DFT results

Within hybrid DFT (HSE06), α-P4S3 is found to have a unit cell volume of 1761 Å³, a number of formula units Z of 8 and a volume per atom of 31.45 Å³.